First-principles data

MoWNb2 (Fm-3m) by PET-MAD-S 1.6 (machine-learned potential) => longitudinal wave velocity of the polycrystalline aggregate 4.485 km/s, polycrystalline shear wave velocity 2.251 km/s, θD from elastic constants 292.5 K
LaAgZn2Al (Imm2) by DFT (PBEsol) => longitudinal wave velocity of the polycrystalline aggregate 4.157 km/s, polycrystalline shear wave velocity 1.996 km/s, θD from elastic constants 246.3 K
SnPtTa6 (Pm-3) by SevenNet-0 (machine-learned potential) => longitudinal wave velocity of the polycrystalline aggregate 4.158 km/s, polycrystalline shear wave velocity 1.813 km/s, θD from elastic constants 231.3 K
LuLiC (F-43m) by PET-OMAD-S+D3(BJ) (machine-learned potential) => longitudinal wave velocity of the polycrystalline aggregate 5.430 km/s, polycrystalline shear wave velocity 2.602 km/s, θD from elastic constants 369.6 K
In2Al3GaP6 (Cm) by PET-OMAD-S (machine-learned potential) => longitudinal wave velocity of the polycrystalline aggregate 5.664 km/s, polycrystalline shear wave velocity 3.111 km/s, θD from elastic constants 367.7 K
AlYB (Cmcm) by DFT (PBEsol) => longitudinal wave velocity of the polycrystalline aggregate 6.335 km/s, polycrystalline shear wave velocity 3.749 km/s, θD from elastic constants 480.2 K
CaMg3 (Fm-3m) by r2SCAN meta-GGA => longitudinal wave velocity of the polycrystalline aggregate 5.655 km/s, polycrystalline shear wave velocity 3.250 km/s, θD from elastic constants 363.3 K
TlLi2AsSeS3 (Cm) by DFT (PBEsol) => longitudinal wave velocity of the polycrystalline aggregate 3.292 km/s, polycrystalline shear wave velocity 1.768 km/s, θD from elastic constants 208.8 K
TaZrK2N6 (Fm-3m) by MACE-MPA-0 (machine-learned potential) => longitudinal wave velocity of the polycrystalline aggregate 5.620 km/s, polycrystalline shear wave velocity 2.828 km/s, θD from elastic constants 375.1 K
ZnPtVLi (F-43m), on the lattice of LiNbPtZn by DFT-LDA => longitudinal wave velocity of the polycrystalline aggregate 4.457 km/s, polycrystalline shear wave velocity 2.481 km/s, θD from elastic constants 342.2 K
AlIn7P8 (Amm2) by DFT (PBEsol) => longitudinal wave velocity of the polycrystalline aggregate 5.021 km/s, polycrystalline shear wave velocity 2.728 km/s, θD from elastic constants 311.2 K
ZrCu3LiTe4 (P-43m) by PET-OMat-S (machine-learned potential) => longitudinal wave velocity of the polycrystalline aggregate 3.102 km/s, polycrystalline shear wave velocity 1.478 km/s, θD from elastic constants 166.1 K
InMnTa2 (P4/mmm) by AM05 => longitudinal wave velocity of the polycrystalline aggregate 4.539 km/s, polycrystalline shear wave velocity 2.352 km/s, θD from elastic constants 306.9 K
TlIrBe4 (F-43m) by PET-OMAD-S (machine-learned potential) => longitudinal wave velocity of the polycrystalline aggregate 4.862 km/s, polycrystalline shear wave velocity 2.615 km/s, θD from elastic constants 391.2 K
Ta2Mo3W (Cmmm) by DFT (PBEsol) => longitudinal wave velocity of the polycrystalline aggregate 5.413 km/s, polycrystalline shear wave velocity 2.854 km/s, θD from elastic constants 376.7 K